DFT results

## Br1 H1 Hf1 Te1 (No. 160)
r²SCAN+rVV10 results
heat of formation: -1.04 eV atom⁻¹

## Cd1 O8 Pb1 Tl4 (No. 160)
DFT (r2SCAN) results
heat of formation: -0.85 eV atom⁻¹

## Ga1 Pt3 Rh1 (No. 63)
DFT (r2SCAN) results
heat of formation: -0.33 eV atom⁻¹

## Cd3 In2 O12 Sn3 (No. 11)
DFT (r2SCAN) results
heat of formation: -1.66 eV atom⁻¹